Calculated properties

Sr12Ag3Pt (space group R-3); PBEsol; volume of the conventional unit cell (hexagonal axes, 48 atoms): 2106 Å³
WTa3Se4Te4 (space group P3m1); rVV10; volume of the conventional unit cell (12 atoms): 302.1 Å³
LiZrPtIn (space group F-43m); optB86b-vdW; volume of the conventional unit cell: 274.6 Å³; number of formula units Z: 4; volume per atom: 17.16 Å³
K2SnBr6 (space group R3); r²SCAN+rVV10; volume of the conventional unit cell (hexagonal axes, Z = 3): 1011 Å³; volume per atom: 37.46 Å³